Calculated properties

Within r2SCAN and r2SCAN+rVV10, Bi2TeS2 (space group R-3m) is found to have a low-frequency dielectric constant of 79.

Within DFT-PBEsol, CuCNSe (space group P6_3mc) is found to have a low-frequency dielectric constant of 6.